Computed values

r2SCAN predicts that Cd3TeS2 (Cmc21, no. 36) has a volume of the conventional unit cell (24 atoms) of 681.0 Å³.
optB88-vdW gives ScGeS (P4/nmm) a volume of the conventional unit cell (6 atoms) of 110.9 Å³ and a volume per atom of 18.48 Å³.